Compound; Space group; Case; Method; Mean phonon energy (hole capture at charge +3) [meV]; Emission width at 300 K (hole capture at charge +3) [eV]
tungsten trioxide (WO3); P21/c, monoclinic; interstitial C atom; DD-RSH-CAM; 81; 0.57